- BaNiCu2 (R3m): r2SCAN volume per atom 20 A^3/atom